DFT results

When tetragonal B2 C2 Ca1 (space group I4/mcm, no. 140) is calculated with DFT-r2SCAN, the cell volume V is 211.2 Å³ and the number of formula units Z is 4.
When rock salt LaAs (space group Fm-3m, no. 225) is calculated with DFT-PBEsol, the conventional cell volume is 230.0 Å³ and the number of atoms in the cell is 8.
We ran SevenNet-0 (machine-learned potential) on orthorhombic P2 Sb2 Ti1 (space group Amm2, no. 38) (remark: doubtful: it relaxed to a cell whose proportions differ from the given one's by over 8%) and found that its volume of the conventional unit cell (Z = 2) is 210.0 Å³.
When monoclinic Ba3 Ca1 Sr2 (space group Pm, no. 6) is calculated with PET-OMAD-S (machine-learned potential), the conventional cell volume (6 atoms) is 318.9 Å³.